- LiCl (lithium chloride) (Immm), neutral interstitial Cl, in-plane strain: +1.5% biaxial, plane: (110), cell size: 54 atoms, μ_Cl at the Cl-rich limit: PBEsol (remark: doubtful) ΔEf 2.24 eV
- indium gallium aluminum phosphide In2Ga2AlP5 (Cm), neutral Li in an interstitial position, relative to the pure elements, supercell of 30 atoms: PBEsol (remark: doubtful) ΔEf 0.12 eV
- hafnium tin oxide HfSnO4 (Cmmm), neutral Hf vacancy, relative to the pure elements, supercell of 24 atoms: PBE ΔEf 16.91 eV
- Hf3S5Te, neutral Hf vacancy (6-fold site) in a sheet, relative to the pure elements, supercell of 27 atoms: PBE ΔEf 6.01 eV
- epsilon-nickel nitride, neutral interstitial N, 24-atom supercell, Ni-rich conditions: vdW-DF2 (remark: doubtful: it includes the strain energy of another functional's geometry) ΔEf 3.48 eV
- AcNi2Th2N5 (Immm), neutral N vacancy, N-rich: PBEsol ΔEf 0.49 eV
- TiSrGeO5 (P2_1/c), neutral O vacancy (site 4 of 5), relative to the pure elements, supercell of 32 atoms: PBEsol ΔEf 5.62 eV
- beta-tin-type InSb (I-4m2), neutral Sb-on-In antisite, 32-atom cell, Sb-rich: PET-OMat-S (machine-learned potential) ΔEf 0.40 eV
- hafnium zirconium carbide HfZrC2 (R-3m), neutral Zr vacancy, relative to the pure elements, supercell of 28 atoms: PBE (remark: doubtful: it includes the strain energy of another functional's geometry) ΔEf 9.05 eV
- Zr4C3N (R-3m), neutral N-on-C antisite defect (site 1 of 2), relative to the pure elements, supercell of 32 atoms: PBEsol (remark: doubtful: it includes the strain energy of another functional's geometry) ΔEf -2.13 eV
- barium calcium hydride Ba3CaH8 (Pm-3m), neutral Ba vacancy, relative to the pure elements, supercell of 48 atoms: PBE ΔEf 5.81 eV
- titanium niobium nitride Ti7NbN8 (C2/m), neutral N vacancy (site 3 of 4), relative to the pure elements, supercell of 32 atoms: optB88-vdW (remark: doubtful: it includes the strain energy of another functional's geometry) ΔEf 2.91 eV
- scandium zinc indium oxide ScZnInO4 (R3m), neutral In vacancy, relative to the pure elements, supercell of 28 atoms: r²SCAN ΔEf 9.28 eV
- SnSi4C5 (R3m), neutral C vacancy (site 1 of 5), 40-atom cell, from the pure elements: MACE-MPA-0 (machine-learned potential) ΔEf 3.09 eV
- AlAs (aluminum arsenide), neutral Al vacancy, 54-atom supercell, As-rich conditions: MACE-MPA-0 (machine-learned potential) ΔEf 2.32 eV
- HfSSe (P3m1), neutral S vacancy (site 2 of 3), relative to the pure elements, supercell of 36 atoms: LDA (remark: doubtful: it includes the strain energy of another functional's geometry) ΔEf 4.60 eV
- AlGaNAs (P3m1), neutral Ga-on-Al antisite defect (site 1 of 3), relative to the pure elements, supercell of 36 atoms: PBE ΔEf 0.52 eV
- cobalt nickel silicide CoNi3Si8 (Cmmm), neutral Si-on-Ni antisite defect (site 1 of 2), relative to the pure elements, supercell of 24 atoms: LDA (remark: doubtful: it includes the strain energy of another functional's geometry) ΔEf 2.82 eV
- indium gallium aluminum oxide InGaAl2O6 (R3), neutral Ga vacancy, relative to the pure elements, supercell of 40 atoms: AM05 (remark: doubtful: it includes the strain energy of another functional's geometry) ΔEf 8.80 eV
- InGa2SbBi2 (P3m1), neutral Sb vacancy, relative to the pure elements, supercell of 24 atoms: PBEsol ΔEf 1.96 eV
- NbTi3Si4 (Pmmm), neutral Nb vacancy, 32-atom cell, from the pure elements: PET-OMat-S (machine-learned potential) ΔEf 1.68 eV
- Ge3Si (Cm), neutral Ge vacancy (site 6 of 9), 36-atom supercell, Ge-rich conditions: MACE-MPA-0 (machine-learned potential) ΔEf 2.19 eV
- potassium lithium cadmium oxide KLiCdO2 (C2/m), neutral Cd vacancy, μ_Cd at the Cd-rich limit: r²SCAN ΔEf 4.18 eV
- strontium zinc antimonide SrZn2Sb2 (P-3m1), neutral Sb vacancy, relative to the pure elements, supercell of 30 atoms: PBEsol ΔEf 2.21 eV